DFT results

With r2SCAN with independent particles and HSE06's gap, at 589 nm, we obtain for KMoAsO6 in P312, trigonal an optical birefringence at λ = 589 nm (provided ħω is below the direct bandgap) of 0.240 and a real part of the refractive index at 589 nm (provided the direct gap exceeds the photon energy) of 2.11.
With r2SCAN+rVV10 with independent particles and HSE06's gap, at 589 nm, we obtain for Ag5Hg4P8Cl5 in C2/m, monoclinic an optical birefringence at λ = 589 nm (provided ħω is below the direct bandgap) of 0.348 and a real part of the refractive index at 589 nm (provided the direct gap exceeds the photon energy) of 2.95.
With r2SCAN with independent particles and HSE06's gap, at 589 nm, we obtain for Zr3O3N2 in Cmcm, orthorhombic an optical birefringence at λ = 589 nm (provided ħω is below the direct bandgap) of 0.189 and a real part of the refractive index at 589 nm (provided the direct gap exceeds the photon energy) of 2.32.
Calculations on Zn4Al4Mo3O16 in P63mc, hexagonal with r2SCAN with independent particles and HSE06's gap, at 589 nm yield an optical birefringence at λ = 589 nm (provided ħω is below the direct bandgap) of 0.274 and a real part of the refractive index at 589 nm (provided the direct gap exceeds the photon energy) of 2.34.
With r2SCAN+rVV10 with independent particles and HSE06's gap, at 589 nm, we obtain for CaSnSiS4 in Pnma an optical birefringence at λ = 589 nm (provided ħω is below the direct bandgap) of 0.037 and a real part of the refractive index at 589 nm (provided the direct gap exceeds the photon energy) of 2.57.
With r2SCAN with independent particles and HSE06's gap, at 589 nm, we obtain for SnClF (tin(II) chloride fluoride) in Pnma, orthorhombic an optical birefringence at λ = 589 nm (provided ħω is below the direct bandgap) of 0.108 and a real part of the refractive index at 589 nm (provided the direct gap exceeds the photon energy) of 2.00.
Calculations on Ag2ZnP2O7 (silver zinc pyrophosphate) in P42/mnm, tetragonal with r2SCAN with independent particles and HSE06's gap, at 589 nm yield an optical birefringence at λ = 589 nm (provided ħω is below the direct bandgap) of 0.013 and a real part of the refractive index at 589 nm (provided the direct gap exceeds the photon energy) of 1.73.